{"compound": "VW4Sn", "space_group": "Amm2", "method": "PBEsol", "cell volume V [Å³]": 190.4, "number of atoms in the cell": 12}
{"compound": "rhombohedral AlCrF6", "space_group": "R-3, rhombohedral", "method": "r2SCAN+U", "unit cell volume (hexagonal axes, 24 atoms) [Å³]": 268.3, "volume per atom [Å³]": 11.18}
{"compound": "rhombohedral Bi2GeTe4", "space_group": "R-3m, rhombohedral", "method": "r2SCAN+rVV10", "unit-cell volume (hexagonal axes, Z = 3) [Å³]": 682.3}
{"compound": "HfSnO3", "space_group": "R-3", "method": "r2SCAN+rVV10", "cell volume V (hexagonal axes) [Å³]": 510.3, "number of atoms in the cell": 30, "volume per atom [Å³]": 17.01}